{"formula": "Ca5P8", "sg": "C2/m", "case": "interstitial H, in the growth that favours it most", "xc": "r²SCAN with HSE06 band edges", "formation energy (EF = Eg/2) [eV]": 1.13}
{"formula": "monoclinic zirconium oxide", "sg": "P21/c", "case": "F dopant on an O site next to a N dopant on an O site", "xc": "r²SCAN", "lowest obtained energy ΔE_min at 3.6 Å defect spacing and charge 0, measured from the closest-pair configuration [eV]": 0.10, "lowest obtained energy ΔE_min at 4.04 Å defect spacing and charge 0, measured from the closest-pair configuration [eV]": 0.03, "lowest obtained energy ΔE_min at 4.05 Å defect spacing and charge 0, measured from the closest-pair configuration [eV]": 0.11, "lowest obtained energy ΔE_min at 4.2 Å defect spacing and charge 0, measured from the closest-pair configuration [eV]": 0.06, "lowest obtained energy ΔE_min at 4.3 Å defect spacing and charge 0, measured from the closest-pair configuration [eV]": -0.03, "lowest obtained energy ΔE_min at 4.64 Å defect spacing and charge 0, measured from the closest-pair configuration [eV]": 0.14}
{"formula": "wolframite-type magnesium molybdate (010) surface", "xc": "r²SCAN", "surface IP [eV]": 7.18}
{"formula": "orthorhombic Tb2Co3Ge5 (010) surface", "sg": "Ibam", "xc": "GGA-PBEsol", "electron work function [eV]": 4.00}
{"formula": "orthorhombic NbMo2", "sg": "Fmmm", "xc": "r²SCAN", "Nb 4d partial density of states at the Fermi level per eV per Nb atom": 0.43, "Mo 4d partial density of states at the Fermi level per eV per Mo atom": 0.43}
{"formula": "NaMnZr2F11", "sg": "C2/m", "xc": "HSE", "calculated energy gap [eV]": 5.58}
{"formula": "YAB (yttrium aluminum borate)", "sg": "R32", "case": "missing O atom, frac. coords [0.03, 0.82, 0.19], Wyckoff symbol 18f", "xc": "r²SCAN with HSE06 band edges", "remark": "further charges may be stable", "(+2/0) defect level above the top of the valence band [eV]": 4.05, "(+2/0) defect level below the bottom of the conduction band [eV]": 3.32}
{"formula": "orthorhombic NiGe(101) on TiO2(101) (I41/amd)", "xc": "r²SCAN+rVV10 with HSE06 band edges", "remark": "this method failed a lab check: a barrier's change between two metals on one substrate", "ΦBn [eV]": 0.23, "ΦBp [eV]": 3.36}
{"formula": "trigonal Ru2Co5Ni3", "sg": "P3m1", "xc": "BEEF-vdW", "remark": "doubtful: it includes the strain energy of another functional's geometry", "formation energy from the elements [eV atom⁻¹]": 0.11}
{"formula": "Li2IrGa", "sg": "F-43m", "case": "electrons", "xc": "r²SCAN + spin-orbit coupling", "remark": "The undoped crystal's own electrons and holes change the coefficient by 10 μV/K or more up to 10²¹ per cm³ at 300 K, up to 10²¹ at 600 K and up to 10²¹ at 900 K, and the second set's often at heavier doping and lower temperature too. Those values hang on the overlap, and on giving electrons and holes the same relaxation time. HSE06 gives these bands no gap", "thermopower S with 1e+18 carriers/cm³ at 600 K [uV/K]": -9, "thermopower S with 1e+19 carriers/cm³ at 600 K [uV/K]": -9, "thermopower S with 1e+20 carriers/cm³ at 600 K [uV/K]": -9, "thermopower S with 1e+21 carriers/cm³ at 600 K [uV/K]": -8}
{"formula": "cubic NaBa4B3N6", "sg": "Im-3m", "case": "T = 300 K", "xc": "r²SCAN", "third-order force as a percentage of the second-order force for classical thermal displacements": 18, "percent of heat-carrying phonon scattering due to four-phonon processes": 15}
{"formula": "NiPtCu3", "sg": "Pnma", "xc": "r²SCAN", "abs(m_spin) on Ni (SOC) [μB]": 0.47, "total ms (with SOC) [μB per formula unit]": 0.49}
{"formula": "orthorhombic Sr3Ga2Ge2", "sg": "Immm", "xc": "r²SCAN", "Re εr at 633 nm wavelength": 11, "imaginary dielectric function ε2(633 nm)": 14}
{"formula": "trigonal cesium bismuth bromide", "sg": "P-3m1", "case": "positive charge carriers (holes)", "xc": "r²SCAN + spin-orbit coupling", "thermopower S with 1e+18 carriers/cm³ at 300 K [uV/K]": 603, "thermopower S with 1e+19 carriers/cm³ at 300 K [uV/K]": 404, "thermopower S with 1e+20 carriers/cm³ at 300 K [uV/K]": 207, "thermopower S with 1e+21 carriers/cm³ at 300 K [uV/K]": 40}
{"formula": "hexagonal Hf3Zr2Pt3", "sg": "P63/mcm", "xc": "r²SCAN", "absolute value of eQV_zz/h at the hafnium nucleus [MHz]": 1240, "Vzz at the Zr nucleus [×10²¹ V/m²]": 16.1, "Zr-site field-gradient asymmetry parameter": 0.00}
{"formula": "Am2ZrTiO6", "sg": "I4/m", "xc": "r²SCAN+U", "magnetic moment on the americium atom [μB]": 6.16, "magnetic moment on the zirconium atom [μB]": 0.06, "magnetic moment on the titanium atom [μB]": 0.28}